Computed values

Within PBEsol, quasi-harmonic to first order, at constant pressure, CaPb$_{3}$Te$_{4}$ (Pm-3m, No. 221) is found to have a PBEsol specific heat at constant pressure at room temperature of 201.6 J/(mol K).
LiTlMgTe$_{2}$ (I-4m2, No. 119) (element: Tl) was studied in r2SCAN+rVV10, harmonic, where its ratio of the frequencies just above and just below the lowest phonon gap in r2SCAN (1 for a gapless spectrum) equals 1.07, its ZPVE (r²SCAN) equals 27.2 meV atom⁻¹, its vibrational contribution to the entropy at 298 K using the r²SCAN functional equals 225.5 J/(mol K), its Tl phonon band center from r2SCAN equals 25 cm^-1 and its Tl-sublattice mean force constant at the r2SCAN level equals 9 N/m.